r²SCAN+U gives TlUWO₆ [Imma, No. 74] a cell volume V (36 atoms) of 625.3 Å³.

AM05 predicts that Pd₃AuSn₂ [P-3m1, No. 164] has a unit cell volume of 101.0 Å³ and a number of formula units Z of 1.

r²SCAN+rVV10 predicts that RbHS3 [P21] has a cell volume V (10 atoms) of 241.5 Å³.

r2SCAN predicts that B2 NiAl has a volume of the unit cell (2 atoms) of 23.43 Å³ and a volume per atom of 11.72 Å³.

PBE predicts that Ga₄PAs₂Sb [Amm2, No. 38] has a unit-cell volume of 392.7 Å³ and a number of formula units Z of 2.

r2SCAN gives Al2B5 [Cmmm] a conventional cell volume of 247.2 Å³, a number of atoms in the cell of 28 and a volume per atom of 8.830 Å³.

rigid-ion Morse (force field) gives SnGe₃O₈ [P2, No. 3] a volume of the conventional unit cell of 119.3 Å³ and a number of atoms in the cell of 12.

PET-OMat-S (machine-learned potential) gives RuMo [R-3m, No. 166] a unit cell volume (hexagonal axes) of 88.64 Å³ and a number of formula units Z of 3.

r2SCAN predicts that MnFeCo₄AlSi [P4/mmm, No. 123] has a volume of the unit cell of 88.80 Å³, a number of atoms in the cell of 8 and a volume per atom of 11.10 Å³.

PET-MAD-S 1.6 (machine-learned potential) gives Zr₃Sc₃Sn₂ [Fmmm, No. 69] a unit cell volume (Z = 4) of 714.0 Å³ and a volume per atom of 22.31 Å³.

PBEsol predicts that RuFe₂Co₂Ni [I4mm, No. 107] has a conventional cell volume of 265.5 Å³ and a number of formula units Z of 4.

r²SCAN+rVV10 predicts that NpSe₃ [P2₁/m, No. 11] has a volume of the conventional unit cell of 216.6 Å³ and a number of formula units Z of 2.

r²SCAN+rVV10 gives Y₂ZnTe [Cmcm, No. 63] a unit-cell volume of 420.2 Å³ and a number of formula units Z of 4.

r2SCAN gives Y3Ga4Al2 [C2/m] a volume of the conventional unit cell of 382.0 Å³ and a number of atoms in the cell of 18.

r2SCAN gives Sr6PbGeO2 [Pmc21] a unit cell volume (Z = 2) of 532.8 Å³ and a volume per atom of 26.64 Å³.

PBE0 predicts that RbKMgF₄ [P-6, No. 174] has a cell volume (7 atoms) of 119.6 Å³ and a volume per atom of 17.08 Å³.

rVV10 gives BiInS₃ [Cmc2₁, No. 36] a unit cell volume (20 atoms) of 551.8 Å³.

r2SCAN predicts that LaNi2In [Pmma] has a unit cell volume (8 atoms) of 154.7 Å³ and a volume per atom of 19.34 Å³.

vdW-DF-cx gives MoI2 [Cmce] a conventional cell volume of 2476 Å³ and a number of atoms in the cell of 72.

HSE06 gives GaAlIn3BP6 [Cm] a unit cell volume of 506.5 Å³ and a number of formula units Z of 2.

MEAM (force field) predicts that hcp Li [P63/mmc] has a unit cell volume of 42.52 Å³, a number of atoms in the cell of 2 and a volume per atom of 21.26 Å³.

r²SCAN+rVV10 gives C₁₀H₆CoN₆NaO₈ [P-1, No. 2] a volume of the unit cell of 329.6 Å³ and a number of atoms in the cell of 32.

r²SCAN+rVV10 predicts that AgGeAs [C2, No. 5] has a conventional cell volume (12 atoms) of 256.8 Å³.

PET-OMat-S (machine-learned potential) gives WCo [Pmma] a conventional cell volume of 52.60 Å³ and a number of atoms in the cell of 4.

HSE06 gives cubic Sr2Si [Fm-3m] a volume of the conventional unit cell (Z = 4) of 444.0 Å³.

PET-OMAD-S (machine-learned potential) predicts that In2Ga3B3N8 [Pm] has a cell volume V of 161.0 Å³ and a number of atoms in the cell of 16.

LAK gives Ag₄PdNiSn₂ [Pm, No. 6] a unit cell volume (8 atoms) of 150.2 Å³.

r2SCAN predicts that La₄CdOS₆ [P6₃mc, No. 186] has a unit-cell volume (Z = 2) of 546.1 Å³.

r²SCAN+U gives CuCrO₄ [P-1, No. 2] a unit-cell volume (12 atoms) of 149.8 Å³.

r²SCAN+rVV10 gives LiMoS₂ [P-1, No. 2] a cell volume (Z = 4) of 243.7 Å³ and a volume per atom of 15.23 Å³.

r2SCAN gives ZrRhGa [P-62m, No. 189] a unit cell volume (Z = 3) of 152.5 Å³ and a volume per atom of 16.94 Å³.

r2SCAN gives Cs₂HfF₄Cl₂ [C2/m, No. 12] a unit cell volume (Z = 2) of 449.7 Å³ and a volume per atom of 24.98 Å³.